First-principles data

| crystal | symmetry | case | method | remark | result |
|---|---|---|---|---|---|
| Mg6ZnIn5 | No. 10 | - | r2SCAN meta-GGA | - | colour CIELAB (L*) 93; colour CIELAB (a*) -2; colour CIELAB (C*) 2 |
| tetragonal silver indium disulfide | - | - | r2SCAN meta-GGA | - | largest longitudinal e 0.38 C/m²; largest longitudinal d 8.8 pC/N; largest shear d 16.8 pC/N; size of hydrostatic d 0.0 pC/N; largest longitudinal g 96.5 mV m/N; largest thickness coupling k2 1.8 % |
| BiTi4N2S | No. 187 | - | r2SCAN meta-GGA | - | volume 13.7 Å³/atom |
| perovskite CaSnO3(100)/GaP(110) | - | - | r2SCAN+rVV10 with HSE06 band edges | - | valence offset (film less substrate) -3.52 eV; conduction offset (film less substrate) -1.52 eV |
| NaScTi2O6 | No. 146 | - | PBE0 | - | theoretical band gap 5.98 eV |
| SrMgPdGe2 | No. 119 | - | TM | - | theoretical band gap 0.00 eV |
| YScIn2N4 | No. 99 | - | HSE06 hybrid DFT | - | lattice constant a 3.326 Å; lattice constant c 9.228 Å; density 6.824 g/cm³; mean distance to the nearest neighbour 2.258 Å; shortest distance from Y to its first shell of neighbours 2.339 Å; longest distance from Y to its first shell of neighbours 2.390 Å |
| Ba2AuO2Br | No. 166 | - | r2SCAN+rVV10 | - | nearest neighbours (Au–O) 2.00 Å; nearest neighbours (Ba–O) 2.56 Å; nearest neighbours (Ba–Br) 3.43 Å |
| C14H40N6O16 | No. 2 | - | r2SCAN+rVV10 | - | energy above hull 101 meV/atom; cohesive energy 4.28 eV/atom; density 1.50 g/cm³ |
| triclinic distrontium divanadate | - | - | r2SCAN meta-GGA | - | rms displacement along one axis at 0 K (Sr) 0.044 Å; rms displacement along one axis at 0 K (V) 0.041 Å; rms displacement along one axis at 0 K (O) 0.064 Å |
| Sr2Ni2Si5Ge | No. 38 | under an applied pressure of 6 GPa | r2SCAN+rVV10 | - | density of states within about 0.2 eV of the Fermi level 0.273 states/eV per atom |
| DyHoO2Te | No. 11 | - | HSE06 hybrid DFT | 4f levels left out | theoretical band gap 2.64 eV |
| Hf4ZnPN2 | No. 187 | - | r2SCAN meta-GGA | - | reflectance (450 nm) 50 %; reflectance (550 nm) 53 %; reflectance (633 nm) 54 %; reflectance (650 nm) 54 % |
| Hf5Zr3Pt2Cu2 | Cm | - | SG4 | - | density of states within about 0.4 eV of the Fermi level 0.687 states/eV per atom |
| HoTaO4 | C2/c | - | r2SCAN meta-GGA | - | electronic permittivity 4.32; ionic permittivity 14.3; refractive index 2.08; birefringence 0.119; reflectance below the gap 0.123; electronic polarisability 9.08 Å³ per formula unit |
| Cd3ZnS4 | P-43m | - | HSE06 hybrid DFT | - | net moment 0.00 μB/atom |
| Ba2Sr4TiO8 | No. 139 | - | HSE06+BSE | - | binding energy of the lowest direct exciton 0.816 eV; reflectance at 589 nm 11.68 %; refractive index at 589 nm 2.038 |
| Cd3BeTe4 | I-42m | - | r2SCAN + SOC | - | valence split off energy 0.85 eV; valence spin splitting 0.00 meV; conduction spin splitting 0.00 meV |
| CoGa3 | No. 136 | - | r2SCAN+rVV10 | - | spin moment of Co 0.00 μB |
| SrSiP2 | No. 122 | - | PET-OMat-S (machine-learned potential) | - | shear modulus (Hill average) 24.25 GPa; Young's modulus (Hill average) 62.95 GPa; elastic constant C11 129.9 GPa; elastic constant C12 49.89 GPa; elastic constant C13 33.48 GPa; elastic constant C33 46.40 GPa |
| Na4Ni(P2O7)F2 | Imma | - | r2SCAN+U | - | bulk over shear modulus 1.83; longitudinal sound speed 5.83 km/s; transverse sound speed 3.28 km/s; mean sound speed 3.65 km/s; Debye temperature 465 K; minimum lattice thermal conductivity 1.3 W/(m K) |
| CsBe4P3 | No. 123 | under an applied pressure of 4 GPa | r2SCAN meta-GGA | - | volume 16.1 Å³/atom |
| Ba3Hf2O7 | No. 139 | holes | r2SCAN + SOC | - | highest power factor over relaxation time (300 K) 24 ×10¹⁰ W/(m K² s); highest power factor over relaxation time (600 K) 35 ×10¹⁰ W/(m K² s); highest power factor over relaxation time (900 K) 39 ×10¹⁰ W/(m K² s) |
| NiCoO3 | R3 | - | r2SCAN+U | - | density 6.23 g/cm³; energy above competing phases 74 meV/atom |
| C16H12O5S | No. 2 | - | r2SCAN+rVV10 | - | volume 9.7 Å³/atom |
| RbH (rubidium hydride) | No. 194 | - | r2SCAN meta-GGA | - | lowest optical phonon at the zone centre (negative if imaginary) 54.18 cm⁻¹; mean electronic relative permittivity 2.666; long-wavelength refractive index (mean over directions) 1.633; birefringence (extraordinary less ordinary index) 0.014 |
| Rb2KHgF6 | No. 2 | - | r2SCAN meta-GGA | - | net moment 0.10 μB/atom |
| MgAuZn | Cmcm | - | r2SCAN+rVV10 | - | energy of formation -0.40 eV/atom |
| Cu2ZnSnS4 | Pmn21 | - | r2SCAN meta-GGA | signs depend on the cell's orientation | piezoelectric strain coefficient (d15) -4.0 pC/N; piezoelectric strain coefficient (d24) -2.2 pC/N; piezoelectric strain coefficient (d31) -1.2 pC/N; piezoelectric strain coefficient (d32) -2.2 pC/N; piezoelectric strain coefficient (d33) 2.8 pC/N |
| Pr3OsO7 | Cmcm | - | r2SCAN meta-GGA | has imaginary modes | most imaginary phonon frequency -39 cm-1; highest phonon frequency 772 cm-1 |
| TiO(NO3)2 | P-421c | - | r2SCAN+rVV10 | - | net moment 0.00 μB/atom |
| CaZn7O8 | No. 156 | +2.25% isotropic strain within the (10-10) plane | SevenNet-l3i5 (machine-learned potential) | - | energy relative to the unstrained cell 5.933 meV/atom; mean in-plane stress, positive in tension 3.275 GPa |